Simulation summary

With DFT (r2SCAN), we obtain for Pt₈CuAg intermetallic in P4/m a unit cell volume of 151.1 Å³ and a number of atoms in the cell of 10. Calculations on TlWF7 in P3 with DFT (r2SCAN) yield a volume of the conventional unit cell of 158.3 Å³ and a number of formula units Z of 1. Calculations on MoAl intermetallic in Cmmm with DFT (PBE) yield a unit-cell volume of 61.36 Å³, a number of formula units Z of 2 and a volume per atom of 15.34 Å³. Calculations on Zn2GeO4 in R-3 with BEEF-vdW yield a unit-cell volume (hexagonal axes) of 1767 Å³ and a number of formula units Z of 18.